Within r2SCAN + SOC, Rb3KZn2Pb2 (Pm) is found to have a spin splitting of the valence band of 17 meV, an energy separation of the spin-split conduction bands of 41 meV and a spin-splitting parameter α of the conduction band of 0.81 eV Å.